- K₃Mo₂Cl₉ (P6₃/m): r2SCAN+rVV10 total spin moment 0.00 μB/formula unit